Calculated properties

Task: estimate the DFT (r2SCAN) result for Al2O3 (C2/m).
Answer: net moment per formula unit 0.00 μB

Task: estimate the r2SCAN+rVV10 result for Cs2KAuO (Cmcm).
Answer: magnetic moment 0.00 μB/formula unit

Task: estimate the DFT (r2SCAN) result for As6Ir7Sc4 (Im-3m, No. 229).
Answer: total spin moment per formula unit 0.00 μB

Task: estimate the r2SCAN+rVV10 result for CaS2Sn (R-3m, No. 166).
Answer: magnetic moment 0.00 μB/formula unit

Task: estimate the DFT-PBEsol result for Co4FeHf (F-43m, No. 216).
Answer: total magnetic moment 7.49 μB per formula unit

Q: What does DFT (r2SCAN) give for Li2O4TiZn (I-4, No. 82)?
A: The magnetic moment is 0.00 μB/formula unit.

Task: estimate the hybrid DFT (HSE06) result for BiCuEu (P63/mmc, No. 194).
Answer: net magnetic moment 7.01 μB per formula unit

Task: estimate the DFT (r2SCAN) result for BaMoAl4Ge2 (P4/mmm).
Answer: magnetic moment 0.00 μB per formula unit

Task: estimate the DFT (r2SCAN) result for BaBe4N12Sr9Ti2 (P21/m, No. 11).
Answer: magnetic moment 0.00 μB per formula unit

Task: estimate the MGGAC result for F6MoNi (R-3, No. 148).
Answer: net magnetisation 0.00 μB per formula unit

Q: What does DFT-PBE give for Li2Pb (Cmcm, No. 63)?
A: The total magnetic moment is 0.00 μB per formula unit.

Q: What does DFT-PBEsol give for Al3F18GdLa2 (Immm, No. 71) (remark: another spin order may be lower)?
A: The net moment per formula unit is 7.00 μB.

Task: estimate the DFT (r2SCAN) result for B2Ir3Yb (P6/mmm, No. 191).
Answer: magnetic moment per formula unit 0.00 μB

Q: What does DFT (LDA) give for diiron silicide (P-3m1, No. 164) (remark: other calculations of this phase find no net moment)?
A: The net moment per formula unit is 2.12 μB.

Task: estimate the DFT (r2SCAN) result for Ba3IrO5 (P4bm, No. 100) (remark: the magnetic order is undecided).
Answer: total magnetic moment per formula unit 0.00 μB

Task: estimate the r2SCAN+rVV10 result for KRbS2 (P-62m, No. 189).
Answer: total magnetic moment 0.00 μB/formula unit

Task: estimate the HSEsol result for CaSe2Zn (I-42d, No. 122).
Answer: total spin moment per formula unit 0.00 μB

Task: estimate the DFT-PBEsol result for Al4CoNi3 (Im-3m, No. 229).
Answer: total magnetic moment per formula unit 0.80 μB

Task: estimate the DFT (LDA) result for Ba2CaO6Ru (I4/m, No. 87) (remark: not the ground state).
Answer: total magnetic moment 1.52 μB/formula unit

Q: What does DFT-PBE give for CoMnFeSn2 (Pbcm)?
A: The total spin moment is 0.00 μB/formula unit.

Q: What does DFT (r2SCAN) give for BiCaCs (Pnma, No. 62)?
A: The magnetic moment is 0.00 μB/formula unit.

Q: What does DFT-PBEsol give for CeBr3 (P63/m)?
A: The magnetic moment per formula unit is 1.0 μB.

Task: estimate the r2SCAN+D4 result for BiTbTe3 (R3m, No. 160) (remark: 4f moments left out).
Answer: net magnetic moment 0.00 μB/formula unit

Q: What does DFT (r2SCAN) give for TlCr2PaO8 (C2/m)?
A: The magnetic moment per formula unit is 2.00 μB.

Task: estimate the DFT (r2SCAN) result for Ni3Zr2 (Cmcm, No. 63).
Answer: magnetic moment 0.00 μB/formula unit

Task: estimate the DFT (r2SCAN) result for silicon monoselenide (Pnma, No. 62).
Answer: net magnetic moment 0.00 μB/formula unit

Q: What does DFT (r2SCAN) give for HoY3N4 (Pm-3m) (remark: 4f moments left out)?
A: The total magnetic moment is 0.00 μB/formula unit.

Task: estimate the hybrid DFT (HSE06) result for CdMn3N (Pm-3m, No. 221) (remark: not the ground state).
Answer: magnetic moment 11.98 μB per formula unit

Q: What does DFT-PBE give for As12Mn2V (C2/c, No. 15) (remark: another spin order may be lower)?
A: The net magnetic moment is 1.22 μB per formula unit.

Task: estimate the DFT (r2SCAN) result for Zr2Pt2GaSb (P-4m2).
Answer: net moment per formula unit 0.00 μB

Task: estimate the DFT-PBE result for Au3La2NdTe3 (P-62m, No. 189) (remark: 4f moments left out).
Answer: magnetic moment per formula unit 0.00 μB

Task: estimate the DFT (r2SCAN) result for Ba5BeO66Ta24 (C2, No. 5).
Answer: net magnetisation 0.00 μB per formula unit